Computed values

Task: estimate the DFT-r2SCAN result for Ba28In11 (space group #44).
Answer: energy above hull 0.0 meV/atom, cohesive energy 2.53 eV/atom, states at Fermi level 0.51 per eV per atom, unenhanced Sommerfeld coefficient 47.2 mJ/(mol K²) and density 4.60 g/cm³

Task: estimate the DFT-r2SCAN result for Sc6Si2AsSe3 (space group C2/m).
Answer: energy above hull 20 meV/atom, cohesive energy 5.15 eV/atom, states at Fermi level 0.20 per eV per atom, unenhanced Sommerfeld coefficient 5.8 mJ/(mol K²) and density 4.28 g/cm³

Q: What does DFT-r2SCAN give for Sc4Mg3Co2 (space group #10)?
A: The energy above hull is 85 meV/atom, the cohesive energy is 3.53 eV/atom, the states at Fermi level is 0.74 per eV per atom, the unenhanced Sommerfeld coefficient is 15.66 mJ/(mol K²) and the density is 3.34 g/cm³.

Q: What does DFT-r2SCAN give for YPd2AgGa2 (space group #164)?
A: The energy above hull is 52 meV/atom, the cohesive energy is 4.14 eV/atom, the states at Fermi level is 0.42 per eV per atom, the unenhanced Sommerfeld coefficient is 5.94 mJ/(mol K²) and the density is 8.50 g/cm³.